First-principles data

formula	symmetry	functional	remark	result
FePd2Au intermetallic	P4/mmm	r2SCAN meta-GGA	-	total magnetic moment 3.9 μB/formula unit
La2AuTl intermetallic	P4/mmm	r2SCAN meta-GGA	-	net magnetic moment 0.00 μB/formula unit
Rb3CrSe4 (rubidium chromium selenide)	I-43m	r2SCAN meta-GGA	another spin order may be lower	total spin moment per formula unit 1.00 μB
CoNi4Ag3 intermetallic	Cmmm	r2SCAN meta-GGA	another spin order may be lower	total spin moment 4.30 μB per formula unit
Rb3Na2InF9 (rubidium sodium indium fluoride)	P-3m1	r2SCAN meta-GGA	-	magnetic moment per formula unit 1.00 μB
ZnHfF6	P-31c	DFT (PBE)	-	magnetic moment per formula unit 0.00 μB
Zr6ReOs2 intermetallic	I4/mmm	revTPSS	-	total moment μ_tot 0.00 μB per formula unit
NaCuAlF6	C2/c	r2SCAN+U	-	total magnetic moment 1.00 μB/formula unit
UB3C3	Pm-3n	r2SCAN meta-GGA	-	total spin moment 3.00 μB/formula unit
NbPt3 intermetallic	Pmmn	r2SCAN meta-GGA	-	net magnetic moment 0.00 μB/formula unit
Hf2TaC (hafnium tantalum carbide)	P-3m1	r2SCAN meta-GGA	-	total spin moment per formula unit 0.00 μB
LuSeI	Pmmn	HSE06 hybrid DFT	-	total magnetic moment 0.00 μB per formula unit
MgZn4O5 (magnesium zinc oxide)	P4_2/m	r2SCAN+rVV10	-	net magnetic moment 0.00 μB per formula unit
GaFe3O6 (gallium iron oxide)	R3	DFT (PBEsol)	-	total magnetic moment 7.0 μB/formula unit
chromium dichloride	P-4m2	r2SCAN+rVV10	the magnetic order is undecided	total spin moment 4.00 μB per formula unit
Ba4SrNiBi2 intermetallic	Pbam	r2SCAN+rVV10	the magnetic order is undecided	total spin moment per formula unit 0.9 μB
CaY2O4	Fd-3m	r2SCAN meta-GGA	-	magnetic moment per formula unit 0.00 μB
CsCu3CdF12 (cesium copper cadmium fluoride)	P2_13	r2SCAN meta-GGA	-	total magnetic moment 0.00 μB per formula unit
ScCuSb (scandium copper antimonide)	F-43m	r2SCAN meta-GGA	-	total magnetic moment 0.00 μB per formula unit
Ba2GaO3Cl	P4/nmm	r2SCAN meta-GGA	-	total spin moment per formula unit 0.00 μB
cubic perovskite strontium titanium oxide	-	r2SCAN+rVV10	-	magnetic moment 0.00 μB/formula unit
CuMg2AlTe4 (copper magnesium aluminum telluride)	I-42m	r2SCAN+rVV10	-	net magnetic moment 0.00 μB per formula unit
CuCrSbO6	P4_2nm	r2SCAN+U	-	net moment 0.00 μB/formula unit
CsRu2As2 (cesium ruthenium arsenide)	I4/mmm	DFT (PBE)	-	magnetic moment per formula unit 0.00 μB
In3SeS2	Cmcm	r2SCAN+rVV10	-	magnetic moment 0.00 μB/formula unit
BaGa2Ge2O8	C2/c	r2SCAN meta-GGA	-	magnetic moment 0.00 μB per formula unit
CuFeNi4O8 (copper iron nickel oxide)	F-43m	r2SCAN meta-GGA	another spin order may be lower	net magnetic moment 0.99 μB per formula unit
BaLa3LuSi3O13	P2_1	r2SCAN meta-GGA	-	total moment μ_tot 0.00 μB per formula unit
Pt2Co3Ni2Al7 intermetallic	P2/m	HSE12	another spin order may be lower	total moment μ_tot 4.45 μB per formula unit
TiTa8W2 intermetallic	C2/m	r2SCAN meta-GGA	-	magnetic moment 0.00 μB per formula unit
MnSnBr4 (manganese tin bromide)	P2_12_12	r2SCAN+U+rVV10	-	total moment μ_tot 0.00 μB per formula unit
MgZn2S3 (magnesium zinc sulfide)	I-4m2	r2SCAN+rVV10	-	magnetic moment 0.00 μB/formula unit